First-principles data

Calculations on BaMoAsO6 (P-31m) with r2SCAN yield a cell volume V of 260.2 Å³, a number of atoms in the cell of 18 and a volume per atom of 14.46 Å³. Calculations on manganese(II) chloride (P-3m1, trigonal) with rVV10 (remark: not the ground state) yield a cell volume V of 68.25 Å³ and a number of atoms in the cell of 3. Calculations on Ag3Sb (Pmm2) with r2SCAN yield a cell volume V (4 atoms) of 78.71 Å³ and a volume per atom of 19.68 Å³. With r2SCAN, we obtain for Al8Ti3N12 (Cm, monoclinic) a cell volume V (46 atoms) of 494.0 Å³. Calculations on PbGe3Te4 (Pm, monoclinic) with r2SCAN yield a cell volume V of 245.6 Å³ and a number of atoms in the cell of 8. With r2SCAN+rVV10, we obtain for CsPbBr3 (Cmcm) a cell volume V of 744.8 Å³, a number of atoms in the cell of 20 and a volume per atom of 37.24 Å³. With r2SCAN, we obtain for zirconium pyrophosphate (Pnnm, orthorhombic) a cell volume V of 313.2 Å³, a number of atoms in the cell of 20 and a volume per atom of 15.66 Å³. Calculations on HfZrCoNi (Amm2, orthorhombic) with r2SCAN yield a cell volume V (8 atoms) of 128.0 Å³. Calculations on RhZn3 (Pm-3m) with r2SCAN yield a cell volume V of 53.72 Å³ and a number of formula units Z of 1. Calculations on gallium monoxide (Immm, orthorhombic) with SevenNet-l3i5 (machine-learned potential) (remark: doubtful: it relaxed to a cell whose proportions differ from the given one's by over 8%) yield a cell volume V of 115.9 Å³, a number of formula units Z of 4 and a volume per atom of 14.48 Å³. Calculations on AlCu (R-3m, rhombohedral) with WC yield a cell volume V (hexagonal axes) of 80.17 Å³, a number of formula units Z of 3 and a volume per atom of 13.36 Å³. Calculations on Al2GeSe (I-42d, tetragonal) with r2SCAN yield a cell volume V (Z = 4) of 379.2 Å³.